DFT results

formula & method & remark & metal work function after separation from the dielectric [eV] & W_sep (unrelaxed) [J/m2] \\
\hline
HfTi on amorphous ZrO2 & DFT (r2SCAN) & a learned potential made the glass & 3.585 & 4.621 \\